Task: estimate the LDA result for CoFeB₂ (Pmc2₁).
Answer: unit cell volume (Z = 2) 59.79 Å³ and volume per atom 7.473 Å³

Task: estimate the r²SCAN result for Pt₂UP₂ (P4/nmm).
Answer: unit cell volume (Z = 2) 173.8 Å³

Task: estimate the PBEsol0 result for BiAgCa (Pnma).
Answer: unit cell volume 308.7 Å³ and number of atoms in the cell 12

Q: What does r2SCAN-L give for HfTi2C2N (P3m1)?
A: The unit cell volume (Z = 1) is 64.43 Å³ and the volume per atom is 10.74 Å³.

Q: What does r²SCAN give for GaCoZr (P6̄2m)?
A: The unit cell volume is 139.4 Å³ and the number of atoms in the cell is 9.

Q: What does SevenNet-l3i5 (machine-learned potential) give for NaCl-type BiHo (remark: not the ground state)?
A: The unit cell volume (8 atoms) is 252.0 Å³.

Task: estimate the HSE06 result for Ni₂Ag₂CaSrSi₄ (C222).
Answer: unit cell volume 353.7 Å³ and number of formula units Z 2

Task: estimate the CHGNet 0.3.0 (machine-learned potential) result for V₂O₅ (I4/mmm).
Answer: unit cell volume 222.9 Å³, number of formula units Z 2 and volume per atom 15.92 Å³

Q: What does HSE06 give for Sn2PbSi (I-42d)?
A: The unit cell volume is 512.4 Å³, the number of formula units Z is 4 and the volume per atom is 32.02 Å³.

Q: What does r2SCAN+rVV10 give for Pd₂CsP₂ (C2/m)?
A: The unit cell volume is 243.3 Å³ and the number of formula units Z is 2.

Task: estimate the r²SCAN result for In₂HgS₄ (Fd3̄m).
Answer: unit cell volume 1310 Å³ and number of formula units Z 8

Task: estimate the PET-OMat-S (machine-learned potential) result for GaIn₃P₃As (Amm2).
Answer: unit cell volume 412.6 Å³ and number of formula units Z 2

Task: estimate the r²SCAN result for In₇Pd₂Sc (I4/mmm).
Answer: unit cell volume (Z = 2) 442.3 Å³ and volume per atom 22.11 Å³

Task: estimate the r²SCAN result for Ni₄CoSb₄Te (Cmcm).
Answer: unit cell volume (40 atoms) 691.2 Å³

Task: estimate the PBE result for Al₅YN₆ (C2/m).
Answer: unit cell volume 229.8 Å³ and number of atoms in the cell 24

Q: What does PBE give for Ti₂HfBa₃O₉ (P4/mmm)?
A: The unit cell volume is 204.3 Å³, the number of atoms in the cell is 15 and the volume per atom is 13.62 Å³.